{"compound": "MnAl2Ge", "space_group": "Cmcm", "method": "r2SCAN, at 300 K with vibrations", "r2SCAN volume at 300 K including vibrational effects [Å³/atom]": 15.18}
{"compound": "Ag2Li3F4", "space_group": "P-3m1, no. 164", "method": "r2SCAN, at 300 K with vibrations", "r2SCAN volume at 300 K including vibrational effects [Å³/atom]": 10.61}